Computed values

TlNi2Se2 in I4/mmm; r2SCAN; width of the photon-energy range with indefinite permittivity 0.00 eV; C* value in CIELAB colour space 10; L* colour parameter 67; CIELAB a* -10; b* value 1; plasma energy (minimum over polarisation directions) 1.89 eV